Compound & Symmetry & System & Functional & Remark & Result & experiment \\
\hline
Ag3VTe4 & P-43m & - & GGA-PBEsol & - & lowest q = 0 optical phonon frequency ν_opt (minus sign if imaginary) 33.61 1/cm & - \\
Mg6GeO8 & Fm-3m & (001) biaxial strain, ε = +0.8% & r²SCAN & - & electron effective mass 0.37 m₀ & - \\
Rh2CuSb & I4/mmm & - & r²SCAN & - & shear modulus G 68.2 GPa; Young's modulus E 184 GPa; Poisson coefficient 0.35; volumetric mass density 11.1 g cm⁻³; bulk modulus B 201 GPa; universal anisotropy index (5G_V/GR + KV/KR − 6) 1.3 & - \\
K2NiF4-type Ba2ZrO4 & - & Nb atom occupying a Zr lattice site & HSE & further charges may be stable & (0/+1) defect level above the top of the valence band 3.73 eV; (0/+1) defect level below the bottom of the conduction band 0.88 eV & - \\
LaMgPt2Zn2 & P-3m1 & - & r²SCAN & - & interband imaginary permittivity ε″ at 0.5 eV 44; interband imaginary permittivity ε″ at 0.75 eV 44; interband imaginary permittivity ε″ at 1 eV 38; interband imaginary permittivity ε″ at 1.25 eV 29; interband imaginary permittivity ε″ at 1.5 eV 22; interband imaginary permittivity ε″ at 2 eV 19 & - \\
Cd(SH)Br & P63mc & - & r2SCAN+rVV10 & - & electron effective mass 0.28 m₀ & - \\
hexagonal PbI2 (0001) [4H polytype] on cubic GaP (111)B & - & - & r2SCAN+rVV10 & - & work of separation per unit area 0.24 J m⁻²; shortest nearest-neighbor distance across the interface 2.87 Å; interface dipole Δ -0.84 eV & - \\
Ca3Hf2ZrN6 & C2/m & - & r²SCAN & - & frequency of the strongest IR mode 248 1/cm; integrated molar absorption coefficient of the strongest IR band 6645 km/mol; total infrared intensity 23885 km/mol; maximum polar LO phonon wavenumber 614 1/cm & - \\
cubic Cs2PbCl6 (110) on monoclinic BiSe2 (100) & - & - & r2SCAN+rVV10 & - & work of separation per unit area 0.53 J m⁻²; shortest nearest-neighbor distance across the interface 2.59 Å; interface dipole Δ 0.69 eV & - \\
Cd2Sn2AsP3 & C2 & - & r2SCAN+rVV10 & - & As 4s-band center vs. VBM (occupied states) -10.65 eV; electron occupation of the 4p subshell per arsenic atom 4.0; As 4p-band center vs. VBM (occupied states) -2.44 eV; electron occupation of the 3p subshell per phosphorus atom 4.1; P 3p-band center vs. VBM (occupied states) -2.70 eV & - \\
GaAl3O6 & R-3 & self-trapped electron & r²SCAN & - & trapping energy E_trap 0.16 eV; trap level below the conduction band edge 2.08 eV; lattice deformation energy 1.92 eV; hopping energy barrier E_hop 0.16 eV & - \\
KGdBeF6 & P21/m & - & r²SCAN & - & electron occupation of the 3p subshell per potassium atom 6.0; K 3p-band center vs. VBM (occupied states) -9.48 eV; electron occupation of the 5d subshell per gadolinium atom 0.9; Gd 5d-band center vs. VBM (occupied states) -2.33 eV; electron occupation of the 4f subshell per gadolinium atom 7.0; Gd 4f-band center vs. VBM (occupied states) -0.52 eV & - \\
CdBeTe2 & Pmc21 & - & r2SCAN+rVV10 & - & electron occupation of the 4d subshell per cadmium atom 10; Cd 4d-band center vs. VBM (occupied states) -8.66 eV; electron occupation of the 5s subshell per tellurium atom 1.6; Te 5s-band center vs. VBM (occupied states) -11.28 eV; electron occupation of the 5p subshell per tellurium atom 4.6; Te 5p-band center vs. VBM (occupied states) -2.62 eV & - \\
RbAg2CrCl8 & P-1 & - & r2SCAN+U+rVV10 & - & formation energy relative to the convex hull 55 meV atom⁻¹; volumetric mass density 3.42 g cm⁻³ & - \\
orthorhombic BaSiN2 (010) on cubic AlP (110) & - & - & r2SCAN+rVV10 & - & work of separation per unit area 0.47 J m⁻²; shortest nearest-neighbor distance across the interface 3.35 Å; interface dipole Δ -2.80 eV & - \\
orthorhombic MoRuP & - & - & r²SCAN & - & Vzz(Mo) -7.79 ×10²¹ V/m²; Mo quadrupolar asymmetry parameter ηQ 0.47; abs(CQ) for Mo 4.14 MHz; frequency of the uppermost Mo NQR line 1.19 MHz; Vzz(Ru) -1.31 ×10²¹ V/m²; Ru quadrupolar asymmetry parameter ηQ 0.91 & - \\
BaPdIrO6 & P312 & - & r²SCAN & - & first-order pressure coefficient of the electronic gap -3.7 meV/GPa; theoretical dE_g/d ln V 0.35 eV; theoretical slope of the minimum direct gap vs. ln(V/V0) -0.04 eV; fractional change in magnetic moment per fractional change in volume 0.13; bulk modulus B 93.5 GPa & - \\
c-BN (001) contacted by Rh2Si & - & - & r2SCAN with HSE06 band edges & this method failed its lab check & Ec − EF at the interface 3.25 eV; EF − Ev at the interface 2.53 eV & - \\
FeSn4 & I4/mmm & - & r²SCAN & - & magnetic moment per atom 0.36 μ_B/atom & - \\
La2AsTe & P4/mmm & - & r2SCAN+rVV10 & - & density of states at the Fermi energy including spin-orbit interaction 0.38 per eV per atom & - \\
V9Ir & C2/m & (010) slab, thickness t = 6.3 Å & GGA-PBEsol & - & E_surf 2.97 J m⁻² & - \\
FePS & P21/c & free holes & r2SCAN + SOC & The undoped crystal's own electrons and holes change the coefficient by 10 μV/K or more up to 10¹⁹ per cm³ at 600 K and up to 10²⁰ at 900 K, and the second set's often at heavier doping and lower temperature too. Those values, of which some even have their sign reversed, hang on the gap, and on giving electrons and holes the same relaxation time. r2SCAN usually makes a gap too narrow & maximum PF/τ at 300 K 28 ×10¹⁰ W/(m K² s); maximum PF/τ at 600 K 41 ×10¹⁰ W/(m K² s); maximum PF/τ at 900 K 42 ×10¹⁰ W/(m K² s) & - \\
Mg2PAs3 & Cmc21 & - & HSE & - & theoretical Eg (direct) 1.544 eV; directionally averaged hole effective mass (harmonic mean) 0.248 m₀ & - \\
HoAgPb & P63mc & - & r²SCAN & - & Drude plasma energy 2.0 eV; rms Fermi velocity √⟨v_F²⟩ 0.54 ×10⁶ m/s; N(EF) for both spins 0.12 per eV per atom; electron-phonon coupling strength 0.10; electron–phonon transport coupling constant λtr 0.12; energy below which phonons contribute 50% of the transport coupling constant λtr 8.5 meV & - \\
Mg4Sb2Te & R-3m & - & vdW-DF-cx & - & volumetric mass density 4.24 g cm⁻³; energy relative to the most stable decomposition products 25 meV atom⁻¹ & - \\
YScCuAl & F-43m & - & r²SCAN & - & incompressibility 77 GPa & - \\
β-GaS & P63/mmc & - & MS2 & - & formation energy per atom -0.68 eV atom⁻¹ & formation enthalpy = -46.4 kcal/mol (298 K, combustion calorimetry) \\
Mo (110)–ML TiS3 interface & - & - & r2SCAN+rVV10 & the sheet didn't stay whole & unrelaxed separation energy per unit area 5.87 J m⁻²; interlayer distance 1.79 Å; contact work function 4.72 eV; ΔE_vac on adding the sheet 0.103 eV & - \\
Ba2YZrO6 & C2/m & -1.2% biaxial strain in the (001) plane & HSE & - & theoretical E_gap 0.00 eV & - \\
YMgRh4In2 & P4/mmm & - & r²SCAN & - & ρλ along the worst axis 25.4 ×10⁻¹⁶ Ω m² & - \\
Ga3P2Sb & I-4m2 & pressure: 1.5 GPa & N12 & - & V/N 22.0 Å^3/atom & - \\
HfTa14Nb & Cmmm & - & r²SCAN & - & electron occupation of the 5d subshell per hafnium atom 3.1; occupied Hf 5d band center relative to the Fermi level -1.76 eV; electron occupation of the 5d subshell per tantalum atom 4.0; occupied Ta 5d band center relative to the Fermi level -1.69 eV; electron occupation of the 4d subshell per niobium atom 4.4; occupied Nb 4d band center relative to the Fermi level -1.63 eV & - \\